DFT results

crystal, symmetry, functional, remark, result
tetragonal FePtCo₆, "P4/mmm, #123", EAM (force field), -, unit cell volume 92.02 Å³; number of atoms in the cell 8
TiTaCo6, P4/mmm, SevenNet-l3i5 (machine-learned potential), -, cell volume V (Z = 1) 95.27 Å³; volume per atom 11.91 Å³
CsGeSb, P63mc, TPSS, -, conventional cell volume 222.8 Å³; number of atoms in the cell 6; volume per atom 37.13 Å³
monoclinic MnScF₆, "C2/c, #15", r2SCAN+U, -, cell volume (Z = 4) 597.1 Å³
tetragonal NaCu₂VS₄, "P-42m, #111", hybrid DFT (HSE06), -, unit cell volume (8 atoms) 203.2 Å³
ErZrTi2P2, I4mm, hybrid DFT (HSE06), doubtful, unit cell volume 210.6 Å³; number of formula units Z 2
double perovskite Cs₂TlAgBr₆, -, revPBE+D3, -, unit-cell volume (40 atoms) 1404 Å³; volume per atom 35.09 Å³
monoclinic NaTlCd₂Br₆, "C2/c, #15", r2SCAN+rVV10, -, unit cell volume (40 atoms) 1380 Å³; volume per atom 34.50 Å³
rhombohedral Pb₂Si₃Ge₅, "R3m, #160", PET-OMat-S (machine-learned potential), -, unit cell volume (hexagonal axes) 782.3 Å³; number of formula units Z 3
tetragonal BaTi₂SnO₆, "P4/mmm, #123", MACE-MPA-0 (machine-learned potential), -, unit cell volume (10 atoms) 127.5 Å³
2H graphite (C), -, DFT (LDA), -, conventional cell volume 33.27 Å³; number of atoms in the cell 4
orthorhombic Zn₂Ga₃Al, "Cmmm, #65", DFT (r2SCAN), -, cell volume 202.7 Å³; number of formula units Z 2
MgPb2SnSeS3, Pm, DFT (PBEsol), -, cell volume V 190.7 Å³; number of atoms in the cell 8
tetragonal Sc₂MgZn₂, "P4/mbm, #127", DFT (PBE), -, volume of the unit cell 199.4 Å³; number of formula units Z 2; volume per atom 19.94 Å³
cubic GaSe, "Fm-3m, #225", PET-MAD-S 1.6 (machine-learned potential), -, unit cell volume 162.8 Å³; number of atoms in the cell 8; volume per atom 20.35 Å³
Sc3MnNi8, R3m, DFT (r2SCAN), -, "conventional cell volume (hexagonal axes, Z = 3) 469.8 Å³; volume per atom 13.05 Å³"
hexagonal Re₂IrB₆, "P-62m, #189", DFT (r2SCAN), -, unit cell volume 164.0 Å³; number of atoms in the cell 18
LiAlSiO4, Pc, hybrid DFT (HSE06), -, cell volume V (14 atoms) 162.0 Å³; volume per atom 11.57 Å³
hexagonal Hf₂In₃C, "P6₃/mmc, #194", DFT (r2SCAN), -, volume of the conventional unit cell 241.1 Å³; number of formula units Z 2
orthorhombic NbReP, "Pnma, #62", DFT (PBE), -, unit cell volume 177.2 Å³; number of formula units Z 4
BaU2N4, Fd-3m, DFT (r2SCAN), -, conventional cell volume (Z = 8) 1023 Å³; volume per atom 18.26 Å³
rhombohedral GaGeSe, "R-3m, #166", optB86b-vdW, -, "volume of the unit cell (hexagonal axes, Z = 6) 442.8 Å³"
orthorhombic Ca₃Sn₂O₇, "Cmc2₁, #36", hybrid DFT (HSE06), -, cell volume V 624.0 Å³; number of atoms in the cell 48
monoclinic TaIr₆Ni₂, "C2/m, #12", DFT (PBEsol), -, volume of the conventional unit cell 246.1 Å³; number of atoms in the cell 18